Calculated properties

formula & space group & method & result \\
\hline
intermetallic Mg2Rh2AgZn5 & P4/mbm & r2SCAN & conventional cell volume 317.0 Å³; number of formula units Z 2 \\
Li2MnFe(BO3)2 & Cc & r²SCAN+U & conventional cell volume (Z = 4) 474.2 Å³; volume per atom 9.880 Å³ \\
intermetallic Sr3MgZn3 & Imm2 & r2SCAN & conventional cell volume 430.5 Å³; number of formula units Z 2 \\
yttrium copper magnesium sulfide (Y2Cu2MgS5) & P21/c & r²SCAN+rVV10 & conventional cell volume 741.2 Å³; number of formula units Z 4; volume per atom 18.53 Å³ \\
RbLi3Ta4O12 & Im-3 & PBEsol & conventional cell volume 447.9 Å³; number of atoms in the cell 40 \\
scandium platinum aluminum germanide (ScPtAlGe) & Cmcm & PBEsol & conventional cell volume (16 atoms) 270.8 Å³ \\
GeBiSbSe4 & I-4m2 & WC & conventional cell volume (14 atoms) 376.1 Å³ \\
Ruddlesden–Popper KEuTiO4 & P4/nmm & r2SCAN & conventional cell volume 191.0 Å³; number of atoms in the cell 14 \\